{"compound": "Li5OsO5", "space_group": "C2/m", "method": "r²SCAN", "DOS effective mass md* of the conduction band [m₀]": 7.4, "effective conduction band density of states (300 K) [per cm³]": 5e+20, "energy difference from the first conduction band to the next with the same spin [eV]": 0.01, "hole eff. mass [m₀]": 6.0, "hole density-of-states effective mass [m₀]": 6.2, "valence band effective density of states Nv at 300 K [per cm³]": 3.9e+20}